DFT results

1. Pb2Bi2Te5 (space group P-3m1), at 300 K: r²SCAN+rVV10 frequency below which heat is carried (50%) 31 cm-1, frequency below which heat is carried (90%) 53 cm-1
2. zircon scandium vanadate, temp. 300 K: DFT (r2SCAN) frequency below which heat is carried (50%) 139 cm-1, frequency below which heat is carried (90%) 357 cm-1
3. SrMn2P2 (space group #139), temp. 600 K: DFT (r2SCAN) frequency below which heat is carried (50%) 68 cm-1, frequency below which heat is carried (90%) 163 cm-1
4. Y6TeO12 (space group #148), temp. 600 K: DFT (r2SCAN) frequency below which heat is carried (50%) 70 cm-1, frequency below which heat is carried (90%) 176 cm-1
5. SrMnSbO6 (space group #149), temp. 300 K: r²SCAN+U frequency below which heat is carried (50%) 62 cm-1, frequency below which heat is carried (90%) 150 cm-1
6. AlSnO(BO3) (space group #62), temp. 300 K: DFT (r2SCAN) frequency below which heat is carried (50%) 60 cm-1, frequency below which heat is carried (90%) 252 cm-1
7. Ga3AlP4 (space group I-42m), at 600 K: DFT (r2SCAN) frequency below which heat is carried (50%) 55 cm-1, frequency below which heat is carried (90%) 109 cm-1
8. In2AlMoO6 (space group R3), at 600 K: r²SCAN+U frequency below which heat is carried (50%) 68 cm-1, frequency below which heat is carried (90%) 128 cm-1
9. SrMgNi(PO4)2 (space group #2), temp. 600 K: r²SCAN+U frequency below which heat is carried (50%) 61 cm-1, frequency below which heat is carried (90%) 201 cm-1
10. HoBi2O4I (space group #123), temp. 600 K: DFT (r2SCAN) frequency below which heat is carried (50%) 63 cm-1, frequency below which heat is carried (90%) 310 cm-1
11. BABF (space group #176), temp. 600 K: DFT (r2SCAN) frequency below which heat is carried (50%) 76 cm-1, frequency below which heat is carried (90%) 464 cm-1
12. Sr10FeRu4O20 (space group #87), temp. 300 K: r²SCAN+U frequency below which heat is carried (50%) 62 cm-1, frequency below which heat is carried (90%) 183 cm-1
13. Ba4OF6 (space group #137), temp. 300 K: DFT (r2SCAN) frequency below which heat is carried (50%) 38 cm-1, frequency below which heat is carried (90%) 88 cm-1
14. Ho3Cu3Sb4 (space group I-43d), at 600 K: DFT (r2SCAN) frequency below which heat is carried (50%) 33 cm-1, frequency below which heat is carried (90%) 107 cm-1
15. FeTeS (space group #31), temp. 600 K: DFT (r2SCAN) frequency below which heat is carried (50%) 80 cm-1, frequency below which heat is carried (90%) 162 cm-1
16. Na6CaI8 (space group Fm-3m), at 300 K: r²SCAN+rVV10 frequency below which heat is carried (50%) 28 cm-1, frequency below which heat is carried (90%) 61 cm-1
17. chromium(III) sulfide (space group #11), temp. 300 K: DFT (r2SCAN) frequency below which heat is carried (50%) 77 cm-1, frequency below which heat is carried (90%) 157 cm-1
18. BaGe(BO3)2 (space group #148), temp. 600 K: DFT (r2SCAN) frequency below which heat is carried (50%) 63 cm-1, frequency below which heat is carried (90%) 283 cm-1
19. YPS (space group Pnma), at 300 K: DFT (r2SCAN) frequency below which heat is carried (50%) 83 cm-1, frequency below which heat is carried (90%) 180 cm-1
20. KNa2Sb (space group Fm-3m), at 300 K: r²SCAN+rVV10 frequency below which heat is carried (50%) 51 cm-1, frequency below which heat is carried (90%) 127 cm-1
21. RbAlSe2 (space group #70), temp. 300 K: r²SCAN+rVV10 frequency below which heat is carried (50%) 106 cm-1, frequency below which heat is carried (90%) 392 cm-1
22. CaMgGeO4 (space group #62), temp. 600 K: DFT (r2SCAN) frequency below which heat is carried (50%) 71 cm-1, frequency below which heat is carried (90%) 191 cm-1
23. Sr2ScGaSe5 (space group #36), temp. 300 K: r²SCAN+rVV10 frequency below which heat is carried (50%) 43 cm-1, frequency below which heat is carried (90%) 117 cm-1
24. AgIrCl6 (space group #5), temp. 300 K: r²SCAN+rVV10 frequency below which heat is carried (50%) 30 cm-1, frequency below which heat is carried (90%) 72 cm-1
25. FeIrBr6 (space group #163), temp. 300 K: r²SCAN+U+rVV10 frequency below which heat is carried (50%) 35 cm-1, frequency below which heat is carried (90%) 70 cm-1
26. yttrium fluoride (space group #176), temp. 300 K: DFT (r2SCAN) frequency below which heat is carried (50%) 70 cm-1, frequency below which heat is carried (90%) 187 cm-1
27. rosiaite-type calcium metaantimonate, temp. 300 K: DFT (r2SCAN) frequency below which heat is carried (50%) 86 cm-1, frequency below which heat is carried (90%) 217 cm-1
28. RbAgO (space group #139), temp. 300 K: DFT (r2SCAN) frequency below which heat is carried (50%) 32 cm-1, frequency below which heat is carried (90%) 75 cm-1
29. La2Mn2O3Se2 (space group I4/mmm), at 300 K: DFT (r2SCAN) frequency below which heat is carried (50%) 89 cm-1, frequency below which heat is carried (90%) 357 cm-1
30. Gd5As2O10I (space group #12), temp. 600 K: DFT (r2SCAN) frequency below which heat is carried (50%) 55 cm-1, frequency below which heat is carried (90%) 400 cm-1
31. LiCa4B3N6 (space group Im-3m), at 300 K: DFT (r2SCAN) frequency below which heat is carried (50%) 115 cm-1, frequency below which heat is carried (90%) 229 cm-1
32. BaInAlTe4 (space group #125), temp. 300 K: r²SCAN+rVV10 frequency below which heat is carried (50%) 28 cm-1, frequency below which heat is carried (90%) 70 cm-1